Simulation summary

Sc2MnMoO6 (R3, #146) by r2SCAN meta-GGA → unit cell volume (hexagonal axes) 347.4 Å³, number of atoms in the cell 30
wurtzite-derived Zn3WN4 by HSE06 hybrid DFT → unit cell volume (Z = 2) 196.6 Å³
K2Na2OBr2 (I4/mmm, #139) by DFT (PBE) → unit cell volume 414.5 Å³, number of atoms in the cell 14
NaAu3O2 (P-3m1, #164) by DFT (PBE) → unit cell volume 133.1 Å³, number of formula units Z 1, volume per atom 22.18 Å³